Calculations on La7In in Fm-3m (+4.5% uniaxial strain along [110]) with AM05 yield an average volume per atom of 33.4 Å³ per atom.
With r2SCAN meta-GGA, we obtain for Ga5Co3Y2 in Ibam, #72 a ρλ figure of merit along the worst transport axis of 53.6 ×10⁻¹⁶ Ω m² and a spin polarization P of the electric current of 7 %.
With HSE06 hybrid DFT, we obtain for amorphous Si90Al10 oxide (remark: a learned potential made the glass) a calculated bandgap with tail states of 6.000 eV.
With r2SCAN+rVV10, we obtain for P63/mmc V2AlC(0001) on Fm-3m Rb2PtCl6(111) (remark: this method failed a lab check: work of separation) an interfacial work of separation of 1.85 J m⁻².
With r2SCAN+rVV10, we obtain for C11H9F3N4O7S in P-1, #2 an E_hull of 438 meV atom⁻¹, an E_coh per atom of 4.72 eV per atom and a mass per unit volume of 1.85 g cm⁻³.
Calculations on AuAgTe in C2/m, #12 with r2SCAN+rVV10 yield a modulus of rigidity (G) of 14.9 GPa, a Young modulus of 39.7 GPa, a Poisson's coefficient ν of 0.33, a mass per unit volume of 9.90 g cm⁻³, a bulk modulus B of 32.0 GPa and an elastic anisotropy (universal index) of 3.0.
With r2SCAN meta-GGA, we obtain for PuY2Na3S6 in C2/m, #12 an electron effective mass m* of 14.00 m0.
Calculations on SnInCuSe4 in I-4, #82 with r2SCAN+rVV10 yield an occupied Sn 5s band center relative to the valence band maximum of -8.27 eV, an occupation n_5p per Sn atom of 2.0, an occupation n_4p per Se atom of 4.5 and an occupied Se 4p band center relative to the valence band maximum of -3.01 eV.